Within r2SCAN+rVV10, FrTiSe2 (C2/c) is found to have a theoretical band gap of 0.90 eV.
Within r2SCAN+D3(BJ)-ATM, MgCuAl intermetallic (Imma, orthorhombic) (external pressure of 10 GPa) is found to have a theoretical band gap of 0.00 eV.
Within DFT-HSE06, C18H24O2 (P-1) is found to have a theoretical band gap of 3.63 eV.
In the lab, BS (rhombohedral (r-BS), R-3m) shows an optical gap of 3.1 eV (powder, absorption onset at 400 nm, p-type, UV-vis absorption). BS (P-3m1, trigonal) was studied in DFT-HSE06, where its theoretical band gap equals 3.00 eV.